1. trigonal Ti6ON (P-31c, no. 163): r2SCAN unit-cell volume (16 atoms) 217.6 Å³
2. monoclinic TiAu4Ag (C2/m, no. 12): PBEsol unit-cell volume (Z = 2) 200.2 Å³
3. Zr6NbBi2 (P-62m): r2SCAN unit-cell volume (Z = 1) 209.0 Å³
4. cubic Yb4Ir7As6 (Im-3m, no. 229): r2SCAN unit-cell volume 578.7 Å³, number of formula units Z 2
5. tetragonal SiO2 (I4/mmm, no. 139): Vashishta (force field) unit-cell volume (Z = 8) 418.3 Å³
6. CsSbPo2 (P21/c): r²SCAN+rVV10 unit-cell volume (Z = 4) 692.5 Å³
7. monoclinic Mg2Zn3O5 (Cm, no. 8): MACE-MPA-0 (machine-learned potential) unit-cell volume 246.1 Å³, number of formula units Z 2
8. tetragonal WGeSi (I4mm, no. 107): PBE unit-cell volume (6 atoms) 87.11 Å³